- P63/mmc Ta2AlC(0001) on Ia-3 AgSbF6(110): r²SCAN+rVV10 shortest distance across 1.91 Å, interface dipole -0.98 eV
- CuSe2(101) [Pnnm] on a Si(100) [Fd-3m] substrate: r²SCAN+rVV10 shortest distance across 2.22 Å, interface dipole 0.55 eV
- P-3m1 TiTe2(0001) on I4/mcm Ba3SiO5(112): r²SCAN+rVV10 shortest distance across 3.37 Å, interface dipole 2.43 eV
- YPt3(100) [Pm-3m] on a SrBi2Ta2O9(100) [Cmc21] substrate: r²SCAN+rVV10 shortest distance across 2.27 Å, interface dipole -1.80 eV
- TbTe(100) [Fm-3m] on a HfS2(0001) [P-3m1] substrate: r²SCAN+rVV10 shortest distance across 2.66 Å, interface dipole -1.94 eV
- I4/mcm Co2B(110) on P63/m PrBr3(11-20): r²SCAN+rVV10 shortest distance across 2.44 Å, interface dipole 0.39 eV
- TaB2(0001) [P6/mmm] on a HfO2(010) [Pbca] substrate: r²SCAN+rVV10 shortest distance across 2.02 Å
- TaB(010) [Cmcm] on a Ge2Sb2Te5(0001) [P-3m1] substrate: r²SCAN+rVV10 shortest distance across 2.76 Å, interface dipole 0.134 eV
- IrO2(110) [P42/mnm] on a Bi2Te3(0001) [R-3m] substrate: r²SCAN+rVV10 shortest distance across 2.17 Å
- MgAl2O4(100) [Fd-3m] on a Si(100) [Fd-3m] substrate, coincidence cell 2: r²SCAN+rVV10 shortest distance across 1.74 Å
- Cu(100) [Fm-3m] on a SnF4(001) [I4/mmm] substrate: r²SCAN+rVV10 shortest distance across 2.16 Å, interface dipole -2.34 eV
- P6422 TaSi2(0001) on Pnnm FeP2(010): r²SCAN+rVV10 shortest distance across 2.34 Å, interface dipole -0.83 eV
- HfW2(110) [Fd-3m] on a Ca2Ga2O5(010) [Ima2] substrate: r²SCAN+rVV10 shortest distance across 1.99 Å, interface dipole 0.38 eV
- AlInP2(001) [P-4m2] [zincblende (100)] on a ZnSnAs2(100) [I-42d] substrate, coincidence cell 4: r²SCAN+rVV10 shortest distance across 2.35 Å
- LaCu2(10-11) [P6/mmm] on an AlN(10-10) [P63mc] substrate: r²SCAN+rVV10 shortest distance across 1.96 Å, interface dipole -0.751 eV
- Pm-3m Ti3AlC(110) on Pmc21 AlInN2(100) [wurtzite (11-20)]: r²SCAN+rVV10 shortest distance across 1.92 Å, interface dipole 0.49 eV
- NaHoS2(10-14) [R-3m] on a Si(100) [Fd-3m] substrate: r²SCAN+rVV10 shortest distance across 2.27 Å
- ZrRu(100) [Pm-3m] on a MgO(100) [Fm-3m] substrate: r²SCAN+rVV10 shortest distance across 2.36 Å, interface dipole 1.43 eV
- TaSi2(0001) [P6422] on a CaO(100) [Fm-3m] substrate: r²SCAN+rVV10 shortest distance across 2.06 Å, interface dipole 2.93 eV
- P4/mmm TiAl(101) on Pbca HfO2(011): r²SCAN+rVV10 shortest distance across 2.01 Å, interface dipole 1.42 eV
- Pm-3m LaCd(100) on Fm-3m PbSe(100): r²SCAN+rVV10 shortest distance across 2.86 Å
- I41/amd Mo2N(100) on I-42m Ag2ZnSnS4(110): r²SCAN+rVV10 shortest distance across 2.42 Å, interface dipole -1.09 eV
- PtTe2(0001) [P-3m1] on a MoS2(0001) [P63/mmc] substrate: r²SCAN+rVV10 shortest distance across 3.46 Å, interface dipole -0.151 eV
- MgAl2O4(100) [Fd-3m] on a LiCoO2(10-14) [R-3m] substrate: r²SCAN+rVV10 shortest distance across 1.78 Å